DFT results

CaBi₂SiO₆ in C2/c / r²SCAN / unit cell volume 601.6 Å³ / number of atoms in the cell 40
TlGe₂Te₃ in Imm2 / r²SCAN / unit cell volume 358.2 Å³ / number of atoms in the cell 12
Ga₃MoO₆ in P2₁/m / r²SCAN+U / unit cell volume 224.6 Å³ / number of atoms in the cell 20
Li₂AuGe in F-43m / PBE+D3(BJ) / unit cell volume 229.1 Å³ / number of atoms in the cell 16
CuAl₂PTe₂ in I-4m2 / HSE / unit cell volume 299.5 Å³ / number of atoms in the cell 12
Be₃Hg₂ZnTe₆ in P3m1 / HSE / unit cell volume 330.6 Å³ / number of formula units Z 1
NbVAu in Cmmm / GGA-PBEsol / unit cell volume 189.0 Å³ / number of atoms in the cell 12
KCoFeO₄ in I-4 / r²SCAN / unit cell volume 241.1 Å³ / number of atoms in the cell 14
SrHg₂In₂ in I4/mmm / OFR2 / unit cell volume (10 atoms) 265.1 Å³
wurtzite-derived Mg₂PN₃ / GGA-PBE / unit cell volume 265.7 Å³ / number of atoms in the cell 24
Cr₄Co₈Sn₃Si in R-3m / GGA-PBEsol / unit cell volume (hexagonal axes) 592.9 Å³ / number of atoms in the cell 48
Cs₂Li₃CoO₄ in Ibam / PBE+U / unit cell volume 612.4 Å³ / number of atoms in the cell 40 / volume per atom 15.31 Å³
Ba₃PbTa₂O₉ in P-3m1 / HSE / unit cell volume (15 atoms) 238.2 Å³
hexagonal BaF₂ / r²SCAN / unit cell volume 100.4 Å³ / number of formula units Z 2 / volume per atom 16.73 Å³
Mg₂Cu₅Ga₄ in Fmmm / r²SCAN / unit cell volume (Z = 4) 695.6 Å³
ZnFeSe₂ in P-4m2 / LDA (remark: not the ground state) / unit cell volume (4 atoms) 75.58 Å³ / volume per atom 18.90 Å³